Computed values

Be$_2$Br$_2$I$_4$Zn (space group Ibam, No. 72) was studied in the Bethe-Salpeter equation (on r²SCAN's bands), where its BSE binding energy of the lowest singlet exciton equals 0.980 eV, its E(first non-dark singlet) − E(S$_1$) equals 0.000 meV and its ΔE$_{ST}$ equals 271.5 meV.
Within PBEsol, AlN$_2$Ti (space group I$\bar{4}$2d, No. 122) is found to have a volume of 11.2 Å³ per atom.
Within r2SCAN, NiSiTa (space group Pnma, No. 62) is found to have a density of 11.19 g/cm^3, an energy above the convex hull of competing phases of -66 meV atom⁻¹, a cohesive energy of the solid of 6.47 eV per atom and a density of states at the Fermi energy of 0.53 per eV per atom.
Al$_3$P$_2$Sb (space group I$\bar{4}$m2, No. 119) was studied in PBEsol, where its theoretical smallest direct gap equals 1.111 eV.
Within a learned potential, at 300 K with vibrations, on a structure that the potential relaxed and DFT didn't, BaPd5P3 (space group Cmcm) is found to have a MLIP atomic volume at 300 K with phonon contributions of 17.22 Å³ per atom.
rock-salt lanthanum monosulfide (space group Fm$\bar{3}$m, No. 225) was studied in PET-OMAD-S (machine-learned potential), where its G$_{Hill}$ equals 29.41 GPa, its VRH-averaged elastic modulus E equals 80.47 GPa, its elastic stiffness constant C$_{11}$ equals 200.2 GPa, its elastic stiffness constant C$_{12}$ equals 52.56 GPa, its elastic stiffness constant C$_{44}$ equals 14.08 GPa and its Poisson's ratio (Hill) equals 0.368.
Within HSE06, Cl$_6$CuHoSn (space group R3, No. 146) (remark: 4f levels left out) is found to have a theoretical smallest direct band-gap energy E$_g$,dir of 4.00 eV.
BN$_2$Sb (space group P$\bar{4}$m2, No. 115) was studied in PBEsol, where its softest optical mode frequency at q = 0 (negative if unstable) equals 183.0 cm^-1.
Within r²SCAN+rVV10, LiS$_8$Sb$_5$ (space group P$\bar{1}$, No. 2) is found to have a volume of 24.2 Å³ per atom.
B2 CoAl (space group Pm-3m) was studied in r2SCAN, where its volume equals 11.3 Å³ per atom.
KNiO$_4$V (space group Pna2$_1$, No. 33) was studied in r2SCAN, where its density equals 3.36 g/cm^3, its energy above the convex hull of competing phases equals 71 meV atom⁻¹ and its cohesive energy of the solid equals 5.18 eV per atom.
Ag2BrCl (space group P4/mmm) was studied in GFN1-xTB (tight binding), where its Θ$_D$ (elastic) equals 144.6 K.